Calculated properties

According to r²SCAN+rVV10, C₁₅H₁₃FO₂ in P1̄, No. 2 has an effective mass mn* for electrons 2° away from the a axis of 8.9 m0 and an electron effective mass me* (21° off the b-axis) of 22 m0.
According to DFT (r2SCAN), AcMgAgP₂ in P3m1, No. 156 has an in-plane electron effective mass m*ab of 0.51 m0 and an electron effective mass along c of 1.1 m0.
At the DFT (r2SCAN) level, LiCu2O2 in Pnma shows an electron m* (∥ b) of 1.3 m0.
At the r²SCAN+U level, MgMo2O4 in Cm shows an electron m* (∥ b) of 1.6 m0 and an electron effective mass along [100] of 2.3 m0.
According to DFT (r2SCAN), Cu2ZnSiSe4 in I-4 has an in-plane electron effective mass m*ab of 0.15 m0 and an electron effective mass along c of 0.15 m0.
According to DFT (r2SCAN), HgIr₂O₆ in C2/m, No. 12 has an electron effective mass along [100] of 0.80 m0, an electron m* (∥ b) of 4.1 m0 and a conduction-band effective mass normal to the (001) plane of 5.0 m0.
At the r²SCAN+U level, 3R-silver ferrite shows an in-plane electron effective mass m*ab of 1.9 m0 and an electron effective mass along c of 0.78 m0.
According to r²SCAN+U, FeInF₅ in Immm, No. 71 has an electron effective mass along [100] of 0.48 m0, an electron m* (∥ b) of 0.51 m0 and an electron effective mass along c of 0.57 m0.
According to r²SCAN+rVV10, Cs₃PaSn₂S₆ in C2/m, No. 12 has a CB effective mass me* at 8° from the a* direction of 9.4 m0, an electron m* (∥ b) of 14 m0 and an electron effective mass in a direction tilted 8 degrees from the c axis of 17 m0.
At the DFT (r2SCAN) level, Na2ZrTeS2 in C2/m shows an effective mass mn* for electrons 3° away from the a axis of 0.60 m0, an electron effective mass at 3° from the normal to the ab plane of 1.5 m0 and an electron m* (∥ b) of 3.3 m0.
At the r²SCAN+rVV10 level, C₅H₈LiNO₄ in P2₁2₁2₁, No. 19 shows an electron effective mass along [100] of 4.1 m0, an electron m* (∥ b) of 6.8 m0 and an electron effective mass along c of 11 m0.
At the r²SCAN+rVV10 level, ThH2I2 in R-3m shows an in-plane electron effective mass m*ab of 1.8 m0 and an electron effective mass along c of 34 m0.
At the r²SCAN+U level, Mn₂FeAlO₆ in P1, No. 1 shows an effective mass of electrons at an angle of 19° to [011] of 1.1 m0, a CB effective mass me* at 16° from the a* direction of 2.0 m0 and an effective mass of electrons at an angle of 14° to [011̄] of 4.1 m0.
According to DFT (r2SCAN), post-aragonite strontium carbonate in Pmmn, No. 59 has an electron effective mass along c of 2.4 m0, an electron effective mass along [100] of 2.9 m0 and an electron m* (∥ b) of 3.3 m0.
According to DFT (r2SCAN), La₃(BO₃)S₃ in P1̄, No. 2 has an electron effective mass me* (9° off the b-axis) of 0.48 m0, a CB effective mass me* at 9° from the a* direction of 0.56 m0 and a conduction-band effective mass normal to the (001) plane of 43 m0.
According to r²SCAN+rVV10, Na₂AuSb in Cmcm, No. 63 has an electron effective mass along c of 0.10 m0, an electron effective mass along [100] of 0.64 m0 and an electron m* (∥ b) of 0.85 m0.
According to r²SCAN+rVV10, Rb₂BaCaCl₆ in P2₁/c, No. 14 has an electron effective mass in a direction tilted 10 degrees from the c axis of 0.45 m0 and an effective mass of electrons in the plane perpendicular to that direction of 0.43 m0.
According to r²SCAN+rVV10, C₈H₁₂N₂NiO₄S in Pmc2₁, No. 26 has an electron m* (∥ b) of 13 m0, an electron effective mass along c of 16 m0 and an electron effective mass along [100] of 25 m0.
According to DFT (r2SCAN), YZnAsO in R3̄m, No. 166 has an in-plane electron effective mass m*ab of 0.72 m0 and an electron effective mass along c of 0.85 m0.
At the DFT (r2SCAN) level, PbGaF5 in I4/m shows an in-plane electron effective mass m*ab of 0.77 m0 and an electron effective mass along c of 0.80 m0.
According to DFT (r2SCAN), ZrSn(BO₃)₂ in R3̄, No. 148 has an in-plane electron effective mass m*ab of 1.5 m0 and an electron effective mass along c of 1.4 m0.
At the r²SCAN+rVV10 level, RaAg2SnS4 in I222 shows an electron effective mass along [100] of 0.24 m0, an electron m* (∥ b) of 0.32 m0 and an electron effective mass along c of 0.44 m0.
At the r²SCAN+rVV10 level, CsAgCdBr₄ in P2₁/m, No. 11 shows an electron m* (∥ b) of 0.35 m0, an electron effective mass at 19° from the normal to the ab plane of 0.36 m0 and an effective mass mn* for electrons 19° away from the a axis of 0.42 m0.
According to DFT (r2SCAN), KNaLi₂(SO₄)₂ in P2₁2₁2₁, No. 19 has an electron m* (∥ b) of 0.58 m0, an electron effective mass along [100] of 0.59 m0 and an electron effective mass along c of 0.64 m0.